First-principles data

At the r2SCAN level, orthorhombic Sr₂YIn₃ in Cmmm, No. 65 shows a density of 5.46 g/cm³. At the r2SCAN level, Mg2SiO4 in P-3m1 (+2.4% uniaxial strain along [11-20]) shows a computed band gap of 5.5 eV. In experiments on unstrained Mg2SiO4 (forsterite, Pnma), the band gap is 8.8 eV (298 K, approximate value). According to r2SCAN+rVV10 with HSE06 band edges, AlInN₂ (100) [wurtzite (11-20)] grown on B₆P (011̄2) has a valence offset (film less substrate) of -0.90 eV and a conduction offset (film less substrate) of -1.59 eV. At the r2SCAN+rVV10 level, C16H7CuN9 in P-1 shows an other spins edge below the valence band top of 0.02 eV and an other spins edge above the conduction band bottom of 1.24 eV. According to r2SCAN, A15 Nb3Ge in Pm-3n has a lattice constant a of 5.147 Å, a density of 8.556 g/cm³, a mean distance to the nearest neighbour of 2.650 Å and a longest distance from Ge to its first shell of neighbours of 2.877 Å. When Nb3Ge (Pm-3n) is measured, a = 5.17 Å (A15, prepared from the melt, probably Ge-deficient) and the density is 8.47 g/cm³ (β-W type, X-ray density). At the r2SCAN+rVV10 level, NaAgPdSe2 in Cmc21 shows a formation energy of -0.6 eV per atom. According to r2SCAN+rVV10, rhombohedral ZrHSeCl in R3m, No. 160 has a quadrupole coupling size (Cl) of 2.52 MHz and a highest NQR line (Cl) of 1.26 MHz. At the r2SCAN+rVV10 level, rhombohedral Rb₄CdBr₆ in R3̄c, No. 167 shows a vibrational free energy (50 K) of 13 meV/atom, a vibrational free energy (100 K) of 4 meV/atom, a vibrational free energy (200 K) of -31 meV/atom, a vibrational free energy (298 K) of -78 meV/atom, a vibrational free energy (600 K) of -266 meV/atom and a vibrational free energy (1000 K) of -575 meV/atom.